Ra2IBrF2 (P21/m); r²SCAN; magnetization M 0.00 μB per atom
KSc2F7 (Cmmm); HSE06; theoretical lowest direct bandgap 8.31 eV; ρ_calc 3.08 g/cm^3; energy relative to the most stable decomposition products 4 meV/atom
Fe3GaAlB3 (Pmma); r²SCAN; atomic volume 9.7 Å³ per atom
AgF2 (C2/m); r2SCAN+rVV10; maximum atomic magnetic moment μ_max 0.51 μB; saturation magnetisation μ_0M_s 0.00 T; energy of the lowest non-ferromagnetic order relative to the ferromagnetic state -26 meV per magnetic atom; vs expt.: AgF2 (orthorhombic, Pbca): ordered moment 0.66 μB (for Ag, 4.2 K)
Nd2Ni3As4 (C222); a learned potential, at 300 K with vibrations, on a structure that the potential relaxed and DFT didn't; MLIP atomic volume at room temperature with phonon contributions 17.71 Å³ per atom
NaTlI (Cmcm); r2SCAN+rVV10; ρ_calc 6.01 g/cm^3; energy relative to the most stable decomposition products 96 meV/atom; cohesive energy 2.53 eV atom⁻¹; density of states at the Fermi level 0.26 per eV per atom
Na2S (P-62m), compare: structure; PBE against the same structure; E_PBE − E_PBE(lower structure in the trial's report) 45 meV/atom
CaC2 (I4/mmm), +2.4% biaxial strain in the (100) plane, other dimensions held; r²SCAN; lowest zone-centre optic mode frequency (negative when imaginary) 221.0 1/cm
Heusler ScCu2In; PET-OMAD-S (machine-learned potential); longitudinal sound velocity v_l (polycrystalline) 4.643 km s⁻¹; speed of sound (shear waves, polycrystal) 2.475 km s⁻¹; Debye temperature derived from elastic moduli 328.5 K
Y2O3 (Pbcn); r²SCAN; magnetization M 0.00 μB per atom
Li2PtH2 (I4/mmm); r2SCAN+D4; magnetization M 0.00 μB per atom
LuAgSn (F-43m); r²SCAN; ρ_calc 9.21 g/cm^3; cohesive energy 4.00 eV atom⁻¹; density of states at the Fermi level 0.125 per eV per atom
La2MnVO6 (P2_1/c); HSE06; atomic volume 12.4 Å³ per atom
Pb2In2Te3 (R-3m); r2SCAN+rVV10; magnetization M 0.00 μB per atom
ThGa2 (P6/mmm); r²SCAN; modulus of rigidity (G) 67 GPa; elastic modulus (E) 165 GPa
Th3Zr2Pt5Sn5 (P3m1); r²SCAN; E_f -1.10 eV atom⁻¹
TlInO2Cl2 (Pmm2); HSE06; theoretical electronic band gap 2.56 eV
BaBe4O5 (Fmm2); r²SCAN; atomic volume 11.3 Å³ per atom
InGaAlP3 (P3m1); r²SCAN; atomic volume 22.1 Å³ per atom
Lu3AlO6 (Cmc2_1); PBE; ρ_calc 8.51 g/cm^3; energy relative to the most stable decomposition products 32 meV/atom; cohesive energy 6.84 eV atom⁻¹
Sr3Mn4Hg2P6 (C2/m); r2SCAN+rVV10; atomic volume 21.8 Å³ per atom
zinc-blende InSb (F-43m); r2SCAN+rVV10; E_f -0.20 eV atom⁻¹; vs expt.: formation enthalpy -30.5 kJ/mol (zincblende, 300 K)
NiCoO2 (R-3m); r2SCAN+U; E_f -1.23 eV atom⁻¹
CePO4 (I4_1/a); r2SCAN+U; ρ_calc 5.37 g/cm^3; energy relative to the most stable decomposition products 55 meV/atom; vs expt.: CePO4 (monazite, P21/c): density 5.22 g/cm³
GaBAs2 (P-4m2), ε_[110] = -3.6%, uniaxial; HSE06; theoretical direct band gap 1.192 eV
δ-TiH2 (Fm-3m); PBEsol; density of states N(E) averaged over approximately E_F ± 0.2 eV 0.564 states/eV per atom; average electron speed at the Fermi level 1.943 10⁵ m/s
KNaMn2O4 (C2/m); r2SCAN+rVV10; ρ_calc 3.96 g/cm^3; energy relative to the most stable decomposition products 23 meV/atom; cohesive energy 4.60 eV atom⁻¹
SrMgSbF (P4/nmm); the learned potential PET-MAD, at its own relaxed structure and not DFT's; atomic volume predicted by a machine-learning interatomic potential 23.45 Å³ per atom; formation energy calculated with a machine-learned force field (MLFF) -2.170 eV atom⁻¹; energy above competing phases from a machine-learned potential 11 meV/atom
GaNbO4 (P-42_1m); r²SCAN; ρ_calc 5.78 g/cm^3; cohesive energy 5.96 eV atom⁻¹
CuIr (P4/mmm); RPBE; density of states N(E) averaged over approximately E_F ± 0.4 eV 1.350 states/eV per atom
In2ScN3 (P-3m1); PBEsol; atomic volume 12.1 Å³ per atom
CaF2-type CoSi2, -3% [001] uniaxial strain, lateral dimensions fixed; r²SCAN; basal-plane ρλ 8.943 10⁻¹⁶ Ω m²; ρλ figure of merit for c-axis transport 9.560 10⁻¹⁶ Ω m²; energy relative to the unstrained structure 10.11 meV/atom; uniaxial stress (tension positive) -8.967 GPa